Simulation summary

[PBEsol+DMFT] trigonal Ni2TeSe3S3 [P31m], 1/1 superlattice: γ = 15.714 mJ/(mol K²)
[PBEsol+DMFT] orthorhombic Ni3Fe2Hf [Imm2]: γ = 153.36 mJ/(mol K²)
[PBEsol+DMFT] hexagonal VTaB4 [P6/mmm]: γ = 6.852 mJ/(mol K²)
[PBEsol+DMFT] rhombohedral Cr2WV2 [R-3m]: γ = 7.015 mJ/(mol K²)